DFT results

crystal	space group	case	theory	result
BaSrPdAg	#216	-	DFT (r2SCAN)	ħω_p 4.09 eV; Fermi velocity v_F (rms) 5.74 ×10⁵ m/s; ρ·λ 17.9 ×10⁻¹⁶ Ω m²
SrCuBi	P-6m2	Sb substituting for Bi, 1 in 8	SG4	density of states within about 0.4 eV of the Fermi energy 0.289 states/eV per atom
Os₈Al	#139	on the lattice of Fe8Al	DFT (r2SCAN)	density of states within about 0.2 eV of the Fermi energy 0.928 states/eV per atom
Ca2PtO4	Cmmm	-	hybrid DFT (HSE06)	theoretical VBM–CBM gap 3.10 eV
MnZn2CoSe4	P-42m	-	revTPSS	density of states within about 0.4 eV of the Fermi energy 0.370 states/eV per atom; near-E_F spin polarization -24.42 %; maximum atom-resolved spin moment 4.149 Bohr magnetons
Sc₃GaO₆	#148	-	r2SCAN with HSE06 band edges	p-type pinning energy E_pin(p) − E_VBM 0.98 eV
TlIrF6	R-3m	-	DFT (r2SCAN)	cohesive energy 3.64 eV atom⁻¹; crystal density 6.55 g/cm3; formation energy per atom including spin-orbit coupling -1.837 eV atom⁻¹
WTa₂Al₈	#12	-	optB88-vdW	theoretical VBM–CBM gap 0.00 eV